DFT results

Formula; Symmetry; Case; Functional; Result
tetragonal Sn3Ba4O10; I4/mmm, tetragonal; -; SevenNet-0 (machine-learned potential); "G_Hill 61.68 GPa; E_Hill 156.6 GPa; elastic stiffness constant C11 204.9 GPa; elastic stiffness constant C12 63.93 GPa; elastic stiffness constant C13 70.18 GPa; elastic stiffness constant C33 199.6 GPa"
orthorhombic Bi2BaO6(111); Fddd, orthorhombic; terminated by O over Ba; r2SCAN; γ_surf 0.72 J m⁻²
monoclinic calcium thiocyanate; C2/c, monoclinic; O at the N position, at the chemical potentials of the host's decomposition phases; r2SCAN with HSE06 band edges; "E_f(q = +1, EF = E_VBM) -0.61 eV; E_f(q = 0, EF = E_VBM) 1.79 eV; E_f(q = -1, EF = E_VBM) 3.82 eV; E_f(q = -2, EF = E_VBM) 7.74 eV; E_f(q = -3, EF = E_VBM) 12.48 eV"
hexagonal Au2FeZr6; P-62m, hexagonal; -; r2SCAN; "plasma frequency ωp 3.22 eV; √⟨v_F²⟩ 2.81 ×10⁵ m/s; ρ0 × λ 14.2 ×10⁻¹⁶ Ω m²; minimum plasma frequency 2.44 eV; maximum plasma energy ħω_p 4.39 eV; resistivity–mean free path product along the best axis 8.03 ×10⁻¹⁶ Ω m²"